Q: What does r²SCAN with hybrid band edges give for amorphous TiO$_2$ on a Ge$_7$Sn substrate (remark: a learned potential made the glass; this method failed its lab check)?
A: The conduction band offset (CBO, barrier for electrons) is 1.301 eV and the valence band offset (VBO, barrier for holes) is 3.34 eV.

Task: estimate the r²SCAN+rVV10 with HSE06 band edges result for a film of cubic Nb(110) on monoclinic InGa$_3$N$_4$(010) [wurtzite (11-20)] (remark: this method failed a lab check: a barrier's change between two metals on one substrate).
Answer: n-type Schottky barrier 0.00 eV and p-type Schottky barrier 2.18 eV

Q: What does r²SCAN with HSE06 band edges give for the Ta/GaP(100) interface (remark: this method failed a lab check: a barrier's change between two contacts on one III–V crystal; this method failed a lab check: a barrier's change between two nitrides or other such compounds on Si or Ge)?
A: The n-type Schottky barrier is 1.29 eV and the p-type Schottky barrier is 0.94 eV.

Task: estimate the r²SCAN with HSE06 band edges result for the VZn$_3$/AlGaN$_2$(10-10) interface (remark: this method failed its lab check).
Answer: n-type Schottky barrier 1.55 eV and p-type Schottky barrier 2.63 eV

Q: What does r²SCAN+rVV10 with HSE06 band edges give for a film of orthorhombic MoP$_2$(010) on orthorhombic LaAsTe(001) (remark: this method failed a lab check: a barrier's change between two metals on one substrate)?
A: The n-type Schottky barrier is 0.27 eV.

Task: estimate the r²SCAN with hybrid band edges result for amorphous Zn0.6Ta0.4O1.6 on GaN (remark: a learned potential made the glass; this method failed a lab check: barrier for electrons).
Answer: conduction band offset (CBO, barrier for electrons) 1.121 eV

Task: estimate the r²SCAN+rVV10 with HSE06 band edges result for Pm-3m ScAl3(100) on Pnnm CaCl2(010) (remark: this method failed a lab check: a barrier's change between two metals on one substrate).
Answer: n-type Schottky barrier 1.42 eV and p-type Schottky barrier 5.62 eV

Task: estimate the r²SCAN with HSE06 band edges result for the Ta$_3$B$_4$/diamond(110) interface (remark: this method failed its lab check).
Answer: n-type Schottky barrier 4.36 eV and p-type Schottky barrier 0.93 eV

Task: estimate the r²SCAN with hybrid band edges result for amorphous Al$_{0.8}$Ca$_{0.2}$O$_{1.4}$ on a GaN substrate (remark: a learned potential made the glass; this method failed a lab check: barrier for electrons).
Answer: conduction band offset (CBO, barrier for electrons) 2.541 eV

Q: What does r²SCAN with hybrid band edges give for amorphous Hf$_{0.8}$Si$_{0.2}$O$_2$ on an InGaAs$_2$ substrate (remark: a learned potential made the glass; this method failed its lab check)?
A: The conduction band offset (CBO, barrier for electrons) is 3.099 eV and the valence band offset (VBO, barrier for holes) is 2.979 eV.

Q: What does r²SCAN+rVV10 with HSE06 band edges give for R32 Ni3Se2(10-11) on F-43m GaAs(110) (remark: this method failed a lab check: a barrier's change between two metals on one substrate)?
A: The n-type Schottky barrier is 0.469 eV and the p-type Schottky barrier is 0.837 eV.

Q: What does r²SCAN+rVV10 with HSE06 band edges give for a film of cubic TbTe(100) on tetragonal Ba$_2$ZrS$_4$(001) (remark: this method failed a lab check: a barrier's change between two metals on one substrate; 4f levels left out)?
A: The n-type Schottky barrier is -0.88 eV and the p-type Schottky barrier is 2.24 eV.

Task: estimate the r²SCAN+rVV10 with HSE06 band edges result for a film of hexagonal WB$_2$(0001) on tetragonal Cu$_2$CdSiTe$_4$(103) (remark: this method failed a lab check: a barrier's change between two metals on one substrate).
Answer: n-type Schottky barrier 0.924 eV and p-type Schottky barrier 0.215 eV

Q: What does r²SCAN with HSE06 band edges give for the TiPdGe/N-terminated diamond(111) interface (remark: this method failed its lab check)?
A: The n-type Schottky barrier is 3.03 eV and the p-type Schottky barrier is 2.27 eV.

Task: estimate the r²SCAN+rVV10 with HSE06 band edges result for Pnma Ni2Si(100) on Aea2 Si2CN4(100) (remark: this method failed a lab check: a barrier's change between two metals on one substrate).
Answer: n-type Schottky barrier 3.28 eV and p-type Schottky barrier 2.49 eV

Q: What does r²SCAN+rVV10 with HSE06 band edges give for Fm-3m Au(111) on Fm-3m SrCl2(111) (remark: this method failed a lab check: a barrier's change between two metals on one substrate)?
A: The n-type Schottky barrier is 3.44 eV and the p-type Schottky barrier is 3.21 eV.